First-principles data

- rhombohedral Nb₃ZrMg₄N₈ (R-3m): r²SCAN volume of the unit cell (hexagonal axes, 48 atoms) 512.2 Å³
- tetragonal CrLaAsO (P4/nmm): r²SCAN volume of the unit cell 151.2 Å³, number of atoms in the cell 8, volume per atom 18.90 Å³
- L12 ZrRh3 (Pm-3m): SCAN volume of the unit cell (Z = 1) 59.86 Å³
- monoclinic Mn₂S₃O₁₂ (P2₁/c): r²SCAN+U volume of the unit cell (Z = 4) 822.1 Å³